crystal; symmetry; theory; result
orthorhombic ScNiAs; Pnma; r2SCAN meta-GGA; "mean Bader basin volume (Sc) 10.6 Å³; mean Bader basin volume (Ni) 13.6 Å³; mean Bader basin volume (As) 21.2 Å³"
hexagonal ScMgGa; P63/mmc; r2SCAN meta-GGA; "mean Bader basin volume (Sc) 13.7 Å³; mean Bader basin volume (Mg) 6.9 Å³; mean Bader basin volume (Ga) 38.1 Å³"
Y4FeAl; C2/m; r2SCAN meta-GGA; "mean Bader basin volume (Y) 21.5 Å³; mean Bader basin volume (Fe) 28.1 Å³; mean Bader basin volume (Al) 43.5 Å³"
CaAu8Sb3; P1; r2SCAN meta-GGA; "mean Bader basin volume (Ca) 13.5 Å³; mean Bader basin volume (Au) 21.0 Å³; mean Bader basin volume (Sb) 23.1 Å³"
monoclinic Ni3Ir; C2/m; r2SCAN meta-GGA; "mean Bader basin volume (Ni) 10.3 Å³; mean Bader basin volume (Ir) 15.6 Å³"
K6Co2O5; P42/mnm; r2SCAN+U; "mean Bader basin volume (K) 21.0 Å³; mean Bader basin volume (Co) 17.3 Å³; mean Bader basin volume (O) 18.9 Å³"
Pd4Sn3Ge; Pm; r2SCAN meta-GGA; "mean Bader basin volume (Pd) 18.7 Å³; mean Bader basin volume (Sn) 19.3 Å³; mean Bader basin volume (Ge) 16.6 Å³"
monoclinic CaCuScTe3; C2/m; r2SCAN+rVV10; "mean Bader basin volume (Ca) 14.6 Å³; mean Bader basin volume (Cu) 16.9 Å³; mean Bader basin volume (Sc) 11.8 Å³; mean Bader basin volume (Te) 39.1 Å³"
Zr2BBi; P63/mmc; r2SCAN meta-GGA; "mean Bader basin volume (Zr) 15.0 Å³; mean Bader basin volume (B) 18.0 Å³; mean Bader basin volume (Bi) 31.7 Å³"
monoclinic (NH4)2PaF7; P21/c; r2SCAN+rVV10; "mean Bader basin volume (N) 14.9 Å³; mean Bader basin volume (H) 2.5 Å³; mean Bader basin volume (Pa) 13.7 Å³; mean Bader basin volume (F) 14.0 Å³"
monoclinic K2Mn(SO4)F3; P21/c; r2SCAN+U; "mean Bader basin volume (K) 20.3 Å³; mean Bader basin volume (Mn) 7.6 Å³; mean Bader basin volume (S) 3.5 Å³; mean Bader basin volume (O) 16.8 Å³; mean Bader basin volume (F) 15.4 Å³"
type-II clathrate CsNa2Ge17; -; r2SCAN meta-GGA; "mean Bader basin volume (Cs) 39.6 Å³; mean Bader basin volume (Na) 10.7 Å³; mean Bader basin volume (Ge) 24.1 Å³"
orthorhombic RhIr2; Immm; r2SCAN meta-GGA; "mean Bader basin volume (Rh) 12.9 Å³; mean Bader basin volume (Ir) 14.6 Å³"
monoclinic CsRbCoI4; P21/m; r2SCAN+U+rVV10; "mean Bader basin volume (Cs) 41.8 Å³; mean Bader basin volume (Rb) 30.0 Å³; mean Bader basin volume (Co) 15.1 Å³; mean Bader basin volume (I) 54.1 Å³"
orthorhombic SmPS; Pnma; r2SCAN meta-GGA; "mean Bader basin volume (Sm) 17.1 Å³; mean Bader basin volume (P) 21.6 Å³; mean Bader basin volume (S) 24.9 Å³"
cubic Sr2Ca6Pd; Fm-3m; r2SCAN meta-GGA; "mean Bader basin volume (Sr) 36.1 Å³; mean Bader basin volume (Ca) 39.8 Å³; mean Bader basin volume (Pd) 66.5 Å³"